Calculations on PdSc5Ge4 (space group No. 123) with vdW-DF2 yield a formation energy of -0.55 eV per atom.
With r2SCAN+rVV10, we obtain for C15H11ClO (space group No. 2) a formation energy of -0.06 eV per atom.
With LDA, we obtain for Hg2OTe (space group No. 122) a formation energy of -0.24 eV per atom.
With r2SCAN+U, we obtain for Cu3Ba2O4Cl2 (space group No. 139) a formation energy of -1.81 eV per atom.
Calculations on W2VSnS8 (space group Imm2) with LDA (remark: doubtful: it includes the strain energy of another functional's geometry) yield a formation energy of -0.71 eV per atom.
Calculations on cubic perovskite MgKCl3 with r²SCAN yield a formation energy of -2.20 eV per atom.
Calculations on BaAu2As4 (space group Fddd) with r2SCAN+rVV10 yield a formation energy of -0.50 eV per atom.
Calculations on Ga2Ag2Pt3Pd (space group No. 107) with AM05 (remark: doubtful: it includes the strain energy of another functional's geometry) yield a formation energy of -0.41 eV per atom.
Calculations on Ti2BiO6 (space group No. 15) with r2SCAN+rVV10 yield a formation energy of -2.62 eV per atom.
With HSE06, we obtain for RuLa2Se (space group No. 166) a formation energy of -1.08 eV per atom.
With r²SCAN, we obtain for InMn2Th2 (space group No. 65) a formation energy of -0.14 eV per atom.
With r²SCAN, we obtain for VNiRbS3 (space group No. 11) a formation energy of -1.06 eV per atom.